Simulation summary

GW (G₀W₀@HSE06) gives Ba1 Bi1 O6 Sn1 Ta1 in Cm, monoclinic a theoretical band gap of 3.9 eV. HSE06 gives Hg1 Na2 S4 Si1 in I4̄2m, tetragonal a theoretical band gap of 2.3 eV. HSE06 predicts that C2 N2 in Pbca, orthorhombic has a theoretical band gap of 6.2 eV. r²SCAN gives As2 Cu1 Y1 Zn1 in P3m1, trigonal a theoretical band gap of 0.2 eV. HSE06 predicts that Mo1 P4 Ta1 W2 in P6̄m2, hexagonal has a theoretical band gap of 0.0 eV. HSE12+SOC gives the (110) surface of Sr2In3Bi2 in C2/m (9.5 Å film) a theoretical band gap of 0.0 eV. r2SCANh gives Ca2NbO4 in Pbam a theoretical band gap of 1.7 eV. HSE06 predicts that F6 Ir1 Na1 in R3̄m, rhombohedral has a theoretical band gap of 1.7 eV. HSE06 gives Au1 Cl6 In1 K2 in P1, triclinic a theoretical band gap of 4.0 eV. HSE06 predicts that Al1 Cd1 Sb1 Te1 in R3m, rhombohedral has a theoretical band gap of 1.8 eV. r²SCAN gives La12 Mg1 Ni6 in Im3̄, cubic a theoretical band gap of 0.0 eV. HSE06 gives F6 Sc1 Sn1 Tl1 in P3, trigonal a theoretical band gap of 5.6 eV. HSE06+D3 predicts that Bi7 Cl8 O8 Pb1 in P4mm, tetragonal has a theoretical band gap of 1.3 eV. DD-r2SCANH predicts that B2AsSb in P-4m2 (-2.25% uniaxial strain along [001]) has a theoretical band gap of 1.1 eV. TM gives Mo2 Nb1 Se4 Te2 in P3m1, trigonal a theoretical band gap of 0.0 eV. DSH predicts that Ga2 N5 P1 Si2 Sr2 in P1, triclinic has a theoretical band gap of 3.9 eV.